Calculated properties

- SnAuNb₃ [P2₁/m], 119Sn Mössbauer spectrum: r2SCAN Sn Mössbauer isomer shift with respect to CaSnO₃ or SnO₂ 1.66 mm/s, Sn quadrupole splitting 1.22 mm/s, principal EFG component V_zz at the Sn site -12.8 ×10²¹ V/m², Sn-site field-gradient asymmetry parameter 0.97
- SnAlPt₆ [P4/mmm], 119Sn Mössbauer spectrum: r2SCAN Sn Mössbauer isomer shift with respect to CaSnO₃ or SnO₂ 1.51 mm/s, Sn quadrupole splitting -0.23 mm/s, principal EFG component V_zz at the Sn site 2.83 ×10²¹ V/m², Sn-site field-gradient asymmetry parameter 0.00
- SnDy₂S₅ [Pbam], 119Sn Mössbauer spectrum: r2SCAN Sn Mössbauer isomer shift with respect to CaSnO₃ or SnO₂ 1.22 mm/s, Sn quadrupole splitting -0.28 mm/s, principal EFG component V_zz at the Sn site 3.19 ×10²¹ V/m², Sn-site field-gradient asymmetry parameter 0.64
- SnAlLa₄O [Cmcm], 119Sn Mössbauer spectrum: r2SCAN Sn Mössbauer isomer shift with respect to CaSnO₃ or SnO₂ 1.84 mm/s, Sn quadrupole splitting 0.52 mm/s, principal EFG component V_zz at the Sn site -5.69 ×10²¹ V/m², Sn-site field-gradient asymmetry parameter 0.80